DFT results

Calculations on double perovskite IrMgNd2O6 with r²SCAN yield a mean field temperature without 4f moments of 22 K, a Curie Weiss temperature without 4f moments of 19 K, a magnon bandwidth of 19 meV and a fastest magnon speed of 2.4 km/s.